First-principles data

a-Si₉₅H₅ (at.%, ρ = 2.243 g/cm³) by r2SCAN+rVV10 (remark: a learned potential made the glass) → Cahill-Watson-Pohl minimum thermal conductivity at T = 300 K 1.0 W m-1 K-1, Cahill–Pohl κ_min in the high-temperature limit 1.3 W m-1 K-1, longitudinal elastic wave speed 7.59 km s⁻¹, transverse sound velocity 4.44 km s⁻¹
amorphous Hf35Lu34Zr31 oxide by r2SCAN+rVV10 (remark: a learned potential made the glass) → Cahill-Watson-Pohl minimum thermal conductivity at T = 300 K 0.93 W m-1 K-1, Cahill–Pohl κ_min in the high-temperature limit 1.0 W m-1 K-1, longitudinal elastic wave speed 4.98 km s⁻¹, transverse sound velocity 2.64 km s⁻¹